Simulation summary

CdHg3Te4 (P-4m2)
functional: DFT (r2SCAN)
theoretical density: 7.168 g/cm3
avg. NN distance rNN: 2.843 Å
lattice parameter a: 4.652 Å
unit-cell edge length c: 13.11 Å
average nearest-neighbor distance at the 4-coordinate Cd site: 2.840 Å